Calculated properties

When CsCu2Cl3 [Cmcm] is calculated with HSE06, the volume of the conventional unit cell is 676.8 Å³, the number of atoms in the cell is 24 and the volume per atom is 28.20 Å³.

We ran r2SCAN on tetragonal Th2Rh5Ge2 [#123] and found that its conventional cell volume is 160.7 Å³, its number of formula units Z is 1 and its volume per atom is 17.85 Å³.

When tetragonal SnO2 [#87] is calculated with MACE-MPA-0 (machine-learned potential), the volume of the conventional unit cell (24 atoms) is 374.2 Å³.

When delta-HfN is calculated with optB88-vdW, the cell volume (Z = 4) is 92.72 Å³ and the volume per atom is 11.59 Å³.

We ran r2SCAN+U on cubic Sr2CoVO6 [#225] and found that its unit cell volume (40 atoms) is 436.0 Å³.

When monoclinic Cu2ZrTe3 [#11] is calculated with r2SCAN+D3(BJ), the conventional cell volume (12 atoms) is 308.0 Å³.

When zinc-blende GeC [F-43m] is calculated with MACE-MPA-0 (machine-learned potential), the unit-cell volume is 98.88 Å³, the number of atoms in the cell is 8 and the volume per atom is 12.36 Å³.

When orthorhombic Cs2CrCl4 [#64] is calculated with r2SCAN+U, the unit cell volume is 908.3 Å³ and the number of atoms in the cell is 28.

We ran PET-OMAD-S (machine-learned potential) on HfZrSnC [P-6m2] and found that its unit-cell volume (8 atoms) is 138.2 Å³.

When tetragonal Ti3Mn2Ag [#123] is calculated with revTPSS, the unit cell volume is 85.26 Å³ and the number of formula units Z is 1.

We ran r2SCAN+SOC on WRu2Ag [Cmcm] and found that its unit cell volume is 236.1 Å³ and its number of formula units Z is 4.

When trigonal Na2Pt(OH)6 [#147] is calculated with r2SCAN+rVV10, the cell volume is 130.5 Å³ and the number of atoms in the cell is 15.

We ran r2SCAN on Ba2PtSi3 [Pmm2] and found that its volume of the unit cell is 153.8 Å³, its number of atoms in the cell is 6 and its volume per atom is 25.64 Å³.

When trigonal Pb2SCl2 [#164] is calculated with r2SCAN+rVV10, the unit cell volume is 142.8 Å³, the number of formula units Z is 1 and the volume per atom is 28.55 Å³.

When hexagonal Ti3Ir2In3 [#189] is calculated with PBEsol, the unit cell volume is 138.4 Å³ and the number of atoms in the cell is 8.

We ran r2SCAN on orthorhombic ThCuAl2 [#63] and found that its cell volume (Z = 4) is 318.7 Å³.

When orthorhombic Co2MgSi [#71] is calculated with r2SCAN+rVV10, the unit-cell volume is 88.95 Å³, the number of atoms in the cell is 8 and the volume per atom is 11.12 Å³.

We ran SevenNet-l3i5 (machine-learned potential) on Zr4N2SbS [P-6m2] (remark: doubtful: it relaxed to a cell whose proportions differ from the given one's by over 8%) and found that its unit cell volume (8 atoms) is 130.6 Å³.

When Cu7AuIn [Imm2] is calculated with MACE-MPA-0 (machine-learned potential), the unit cell volume is 248.1 Å³ and the number of atoms in the cell is 18.

We ran PBE+D3(BJ) on monoclinic In8Se5S3 [#6] and found that its volume of the unit cell is 454.5 Å³, its number of formula units Z is 1 and its volume per atom is 28.40 Å³.

We ran CHGNet 0.3.0 (machine-learned potential) on rhombohedral Sc3GaN4 [#166] and found that its unit cell volume (hexagonal axes) is 265.4 Å³ and its number of formula units Z is 3.

When trigonal Ir2Pb3 [#164] is calculated with PBEsol, the volume of the unit cell is 109.3 Å³, the number of atoms in the cell is 5 and the volume per atom is 21.87 Å³.

When HfTi5W2Zn4 [I4/mmm] is calculated with r2SCAN+D3(BJ), the volume of the unit cell is 377.4 Å³ and the number of atoms in the cell is 24.

When C15 TiCo2 [Fd-3m] is calculated with MACE-MPA-0 (machine-learned potential), the unit cell volume is 300.0 Å³ and the number of atoms in the cell is 24.

When monoclinic TiCoZnSb2 [#11] is calculated with r2SCAN+rVV10, the unit cell volume is 424.4 Å³ and the number of atoms in the cell is 20.

We ran PET-OMat-S (machine-learned potential) on rhombohedral Co3IrSi4 [#146] and found that its cell volume (hexagonal axes) is 279.1 Å³, its number of atoms in the cell is 24 and its volume per atom is 11.63 Å³.

We ran PBEsol on orthorhombic Sc6Ir3NiPd2 [#65] and found that its unit cell volume (24 atoms) is 395.5 Å³.

When cubic Mn [#229] is calculated with MACE-MPA-0 (machine-learned potential), the unit cell volume (2 atoms) is 21.98 Å³.

We ran MACE-MPA-0 (machine-learned potential) on rhombohedral KYIn2Cl6 [#146] and found that its unit cell volume (hexagonal axes) is 1057 Å³ and its number of formula units Z is 3.

When trigonal SrSn(SO4)2 [#147] is calculated with r2SCAN, the unit cell volume (12 atoms) is 186.1 Å³ and the volume per atom is 15.51 Å³.

We ran r2SCAN+rVV10 on monoclinic NpI2Br [#12] and found that its unit cell volume (Z = 2) is 335.7 Å³ and its volume per atom is 41.96 Å³.

We ran PBE on trigonal MoAlN2 [#156] and found that its unit cell volume is 45.33 Å³ and its number of atoms in the cell is 4.